Calculated properties

Ag2BiScSe4 (space group #10) was studied in r²SCAN, where its K/G equals 3.31, its longitudinal sound velocity equals 3.59 km/s, its transverse elastic wave velocity vt equals 1.67 km/s, its Debye velocity equals 1.88 km/s, its Debye temp. equals 195 K and its κph,min equals 0.47 W/mK.

Au2P2Se6 (space group C2/m) was studied in r2SCAN+rVV10 (remark: metallic, and in good metals electrons carry most of the heat), where its K/G equals 2.23, its longitudinal sound velocity equals 2.54 km/s, its transverse elastic wave velocity vt equals 1.35 km/s, its Debye velocity equals 1.50 km/s, its Debye temp. equals 154 K and its κph,min equals 0.34 W/mK.

Sr3Pd4In2 (space group #12) was studied in r²SCAN (remark: metallic, and in good metals electrons carry most of the heat), where its K/G equals 2.67, its longitudinal sound velocity equals 3.59 km/s, its transverse elastic wave velocity vt equals 1.79 km/s, its Debye velocity equals 2.01 km/s, its Debye temp. equals 205 K and its κph,min equals 0.47 W/mK.

Within r²SCAN, pyrochlore Pt2In2O7 is found to have a K/G of 2.02, a longitudinal sound velocity of 6.15 km/s, a transverse elastic wave velocity vt of 3.36 km/s, a Debye velocity of 3.75 km/s, a Debye temp. of 497 K and a κph,min of 1.4 W/mK.

Within r²SCAN, WRu3 (space group #139) (remark: metallic, and in good metals electrons carry most of the heat) is found to have a K/G of 1.91, a longitudinal sound velocity of 6.28 km/s, a transverse elastic wave velocity vt of 3.49 km/s, a Debye velocity of 3.88 km/s, a Debye temp. of 479 K and a κph,min of 1.3 W/mK.

Mg2Hg (space group #62) was studied in r²SCAN (remark: metallic, and in good metals electrons carry most of the heat), where its K/G equals 2.52, its longitudinal sound velocity equals 3.46 km/s, its transverse elastic wave velocity vt equals 1.76 km/s, its Debye velocity equals 1.98 km/s, its Debye temp. equals 214 K and its κph,min equals 0.51 W/mK.

barium selenate (space group #88) was studied in r²SCAN, where its K/G equals 2.78, its longitudinal sound velocity equals 4.48 km/s, its transverse elastic wave velocity vt equals 2.21 km/s, its Debye velocity equals 2.48 km/s, its Debye temp. equals 294 K and its κph,min equals 0.78 W/mK.

Sr6In5Ga (space group Cmmm) was studied in r²SCAN (remark: metallic, and in good metals electrons carry most of the heat), where its K/G equals 1.57, its longitudinal sound velocity equals 3.41 km/s, its transverse elastic wave velocity vt equals 2.00 km/s, its Debye velocity equals 2.22 km/s, its Debye temp. equals 207 K and its κph,min equals 0.40 W/mK.